Simulation summary

When Vac_V× in InVO4 [Pnc2, No. 30] (simulation box of 24 atoms) is calculated with DFT (PBEsol), the total spin moment m_s of the cell is 5 μB and the largest atomic spin magnetic moment is 0.756 μB.
We ran rVV10 on Sb_Te in Ca2TeCl2 [P-3m1, No. 164] (sublattice concentration 1/6) (remark: doubtful: the moment doesn't fit the electron count, so bands are partly filled on this k-mesh) and found that its total spin moment m_s of the cell is 0.556 μB and its largest atomic spin magnetic moment is 0.123 μB.